Calculated properties

With DFT-r2SCAN, we obtain for rhombohedral Ga2Al2B3As7 (R3m) (under 15 GPa pressure) a volume of 16.6 Å³ per atom.

Calculations on cubic AuSbF6 (Fm-3m) with DFT-r2SCAN yield a volume of 20.8 Å³ per atom.